Computed values

Task: estimate the r²SCAN+rVV10 result for TiNb₂Te₂Se₄ (No. 8).
Answer: Ti 3d PDOS at E_F (states/eV/Ti atom) 0.50, Nb 4d PDOS at E_F (states/eV/Nb atom) 0.99, Te 5s PDOS at E_F (states/eV/Te atom) 0.001, Te 5p PDOS at E_F (states/eV/Te atom) 0.15 and Se 4p PDOS at E_F (states/eV/Se atom) 0.11

Task: estimate the r²SCAN result for Ru2CrSn (Fm-3m).
Answer: Ru 4d PDOS at E_F (states/eV/Ru atom) 0.042, Cr 3d PDOS at E_F (states/eV/Cr atom) 0.065, Sn 5s PDOS at E_F (states/eV/Sn atom) 0.00 and Sn 5p PDOS at E_F (states/eV/Sn atom) 0.003

Q: What does r²SCAN give for Sr₃Au₂Al₉ (No. 71)?
A: The Sr 4d PDOS at E_F (states/eV/Sr atom) is 0.52, the Au 5d PDOS at E_F (states/eV/Au atom) is 0.073 and the Al 3p PDOS at E_F (states/eV/Al atom) is 0.27.

Task: estimate the r²SCAN result for La₂Ni₃IrSi₄ (No. 99).
Answer: La 5d PDOS at E_F (states/eV/La atom) 0.67, La 4f PDOS at E_F (states/eV/La atom) 0.072, Ni 3d PDOS at E_F (states/eV/Ni atom) 0.60, Ir 5d PDOS at E_F (states/eV/Ir atom) 0.38 and Si 3p PDOS at E_F (states/eV/Si atom) 0.40

Q: What does r²SCAN give for La2Ni3InGe4 (P-4m2)?
A: The Ge 4p PDOS at E_F (states/eV/Ge atom) is 0.26.

Q: What does r²SCAN+U give for Sr₄YTi₅O₁₅ (No. 12)?
A: The Sr 4d PDOS at E_F (states/eV/Sr atom) is 0.023, the Y 4d PDOS at E_F (states/eV/Y atom) is 0.052, the Ti 3d PDOS at E_F (states/eV/Ti atom) is 0.70 and the O 2p PDOS at E_F (states/eV/O atom) is 0.013.

Task: estimate the r²SCAN result for Zr₂Ti₃Ga₄ (No. 14).
Answer: Zr 4d PDOS at E_F (states/eV/Zr atom) 0.80, Ti 3d PDOS at E_F (states/eV/Ti atom) 0.94, Ga 4s PDOS at E_F (states/eV/Ga atom) 0.009 and Ga 4p PDOS at E_F (states/eV/Ga atom) 0.15

Q: What does r²SCAN+rVV10 give for LaI₂ (No. 139)?
A: The La 5d PDOS at E_F (states/eV/La atom) is 0.94, the La 4f PDOS at E_F (states/eV/La atom) is 0.089 and the I 5p PDOS at E_F (states/eV/I atom) is 0.029.

Task: estimate the r²SCAN result for Sr₂IrPtIn₄ (No. 38).
Answer: Sr 4d PDOS at E_F (states/eV/Sr atom) 0.29, Ir 5d PDOS at E_F (states/eV/Ir atom) 0.52, Pt 5d PDOS at E_F (states/eV/Pt atom) 0.16, In 5s PDOS at E_F (states/eV/In atom) 0.048 and In 5p PDOS at E_F (states/eV/In atom) 0.40

Q: What does r²SCAN give for Nb₆Mo₅Zn (No. 71)?
A: The Nb 4d PDOS at E_F (states/eV/Nb atom) is 0.54, the Mo 4d PDOS at E_F (states/eV/Mo atom) is 0.52 and the Zn 3d PDOS at E_F (states/eV/Zn atom) is 0.028.

Task: estimate the r²SCAN result for Ni₂RhCu₅ (No. 12).
Answer: Ni 3d PDOS at E_F (states/eV/Ni atom) 1.59, Rh 4d PDOS at E_F (states/eV/Rh atom) 1.96 and Cu 3d PDOS at E_F (states/eV/Cu atom) 0.27

Task: estimate the r²SCAN result for La₁₄Ru₃Pt₆ (No. 156).
Answer: La 5d PDOS at E_F (states/eV/La atom) 1.03, La 4f PDOS at E_F (states/eV/La atom) 0.092, Ru 4d PDOS at E_F (states/eV/Ru atom) 0.27 and Pt 5d PDOS at E_F (states/eV/Pt atom) 0.11

Task: estimate the r²SCAN result for CoAl12 (Im-3).
Answer: Co 3d PDOS at E_F (states/eV/Co atom) 0.94 and Al 3p PDOS at E_F (states/eV/Al atom) 0.22

Task: estimate the r²SCAN result for Mg₈IrIn₂ (No. 71).
Answer: Ir 5d PDOS at E_F (states/eV/Ir atom) 0.23, In 5s PDOS at E_F (states/eV/In atom) 0.040 and In 5p PDOS at E_F (states/eV/In atom) 0.71

Task: estimate the r²SCAN result for Mo₂Rh₉Zn (No. 123).
Answer: Mo 4d PDOS at E_F (states/eV/Mo atom) 0.62, Rh 4d PDOS at E_F (states/eV/Rh atom) 0.67 and Zn 3d PDOS at E_F (states/eV/Zn atom) 0.035

Q: What does r²SCAN give for Sc₄Rh₂Ga (No. 166)?
A: The Sc 3d PDOS at E_F (states/eV/Sc atom) is 0.59, the Rh 4d PDOS at E_F (states/eV/Rh atom) is 0.19, the Ga 4s PDOS at E_F (states/eV/Ga atom) is 0.068 and the Ga 4p PDOS at E_F (states/eV/Ga atom) is 0.34.

Q: What does r²SCAN give for IrAu2Zn3 (Cmmm)?
A: The Ir 5d PDOS at E_F (states/eV/Ir atom) is 0.36, the Au 5d PDOS at E_F (states/eV/Au atom) is 0.059 and the Zn 3d PDOS at E_F (states/eV/Zn atom) is 0.009.

Q: What does r²SCAN give for Th2Al7 (Pbam)?
A: The Th 6d PDOS at E_F (states/eV/Th atom) is 0.47, the Th 5f PDOS at E_F (states/eV/Th atom) is 0.28 and the Al 3p PDOS at E_F (states/eV/Al atom) is 0.19.

Q: What does r²SCAN give for LaFeGa₂ (No. 65)?
A: The La 5d PDOS at E_F (states/eV/La atom) is 0.49, the La 4f PDOS at E_F (states/eV/La atom) is 0.045, the Fe 3d PDOS at E_F (states/eV/Fe atom) is 0.41, the Ga 4s PDOS at E_F (states/eV/Ga atom) is 0.017 and the Ga 4p PDOS at E_F (states/eV/Ga atom) is 0.19.

Task: estimate the r²SCAN result for HfIrPtCu (Pmmm).
Answer: Hf 5d PDOS at E_F (states/eV/Hf atom) 0.17, Ir 5d PDOS at E_F (states/eV/Ir atom) 0.11, Pt 5d PDOS at E_F (states/eV/Pt atom) 0.082 and Cu 3d PDOS at E_F (states/eV/Cu atom) 0.083

Q: What does r²SCAN give for MgPd4Cu (C2/m)?
A: The Pd 4d PDOS at E_F (states/eV/Pd atom) is 0.46 and the Cu 3d PDOS at E_F (states/eV/Cu atom) is 0.17.

Q: What does r²SCAN give for LaHfPt (No. 129)?
A: The La 5d PDOS at E_F (states/eV/La atom) is 0.82, the La 4f PDOS at E_F (states/eV/La atom) is 0.090, the Hf 5d PDOS at E_F (states/eV/Hf atom) is 0.70 and the Pt 5d PDOS at E_F (states/eV/Pt atom) is 0.12.

Q: What does r²SCAN give for Ca₂Y (No. 164)?
A: The Ca 3d PDOS at E_F (states/eV/Ca atom) is 0.72 and the Y 4d PDOS at E_F (states/eV/Y atom) is 1.48.

Task: estimate the r²SCAN+rVV10 result for BiScS₂ (No. 13).
Answer: Bi 6s PDOS at E_F (states/eV/Bi atom) 0.027, Bi 6p PDOS at E_F (states/eV/Bi atom) 0.40, Sc 3d PDOS at E_F (states/eV/Sc atom) 0.025 and S 3p PDOS at E_F (states/eV/S atom) 0.018

Q: What does r²SCAN give for Y₆BiP₃Se₂ (No. 12)?
A: The Y 4d PDOS at E_F (states/eV/Y atom) is 0.52, the Bi 6s PDOS at E_F (states/eV/Bi atom) is 0.002, the Bi 6p PDOS at E_F (states/eV/Bi atom) is 0.15, the P 3p PDOS at E_F (states/eV/P atom) is 0.064 and the Se 4p PDOS at E_F (states/eV/Se atom) is 0.073.

Q: What does r²SCAN give for La₃ZrAl₈ (No. 160)?
A: The La 5d PDOS at E_F (states/eV/La atom) is 0.69, the La 4f PDOS at E_F (states/eV/La atom) is 0.072, the Zr 4d PDOS at E_F (states/eV/Zr atom) is 1.17 and the Al 3p PDOS at E_F (states/eV/Al atom) is 0.24.

Task: estimate the r²SCAN result for Au₇Al₂Sn₂ (No. 2).
Answer: Au 5d PDOS at E_F (states/eV/Au atom) 0.088, Al 3p PDOS at E_F (states/eV/Al atom) 0.36, Sn 5s PDOS at E_F (states/eV/Sn atom) 0.099 and Sn 5p PDOS at E_F (states/eV/Sn atom) 0.48

Q: What does r²SCAN give for La₂Zn₂In (No. 65)?
A: The La 5d PDOS at E_F (states/eV/La atom) is 1.41, the La 4f PDOS at E_F (states/eV/La atom) is 0.13, the Zn 3d PDOS at E_F (states/eV/Zn atom) is 0.016, the In 5s PDOS at E_F (states/eV/In atom) is 0.037 and the In 5p PDOS at E_F (states/eV/In atom) is 0.59.

Q: What does r²SCAN give for La₂NiIr₃Sn₄ (No. 115)?
A: The La 5d PDOS at E_F (states/eV/La atom) is 0.69, the La 4f PDOS at E_F (states/eV/La atom) is 0.080, the Ni 3d PDOS at E_F (states/eV/Ni atom) is 0.64, the Ir 5d PDOS at E_F (states/eV/Ir atom) is 0.55, the Sn 5s PDOS at E_F (states/eV/Sn atom) is 0.040 and the Sn 5p PDOS at E_F (states/eV/Sn atom) is 0.37.

Q: What does r²SCAN give for Ta₂WZn (No. 123)?
A: The Ta 5d PDOS at E_F (states/eV/Ta atom) is 0.33, the W 5d PDOS at E_F (states/eV/W atom) is 0.22 and the Zn 3d PDOS at E_F (states/eV/Zn atom) is 0.009.

Q: What does r²SCAN+rVV10 give for BaTe₃ (No. 25)?
A: The Ba 5d PDOS at E_F (states/eV/Ba atom) is 0.040, the Te 5s PDOS at E_F (states/eV/Te atom) is 0.015 and the Te 5p PDOS at E_F (states/eV/Te atom) is 0.20.

Task: estimate the r²SCAN result for Eu₃Pt₇B₂ (No. 166).
Answer: Eu 5d PDOS at E_F (states/eV/Eu atom) 0.10, Eu 4f PDOS at E_F (states/eV/Eu atom) 1.76, Pt 5d PDOS at E_F (states/eV/Pt atom) 0.089 and B 2p PDOS at E_F (states/eV/B atom) 0.096